{"formula": "tetragonal CaFe2As2", "sg": "I4/mmm", "case": "(103) facet, top layer Fe, then As", "xc": "r2SCAN meta-GGA", "scalar surface stress ½ Tr f (positive if tensile) [N/m]": 1.1}